Calculated properties

compound; space group; method; interband contribution to ε_2 at 0.5 eV; interband contribution to ε_2 at 0.75 eV; interband contribution to ε_2 at 1 eV; interband contribution to ε_2 at 1.25 eV; interband contribution to ε_2 at 1.5 eV; interband contribution to ε_2 at 2 eV
Sr3Ge2Si2; C2/m, no. 12; DFT (r2SCAN); 14; 21; 17; 12; 14; 11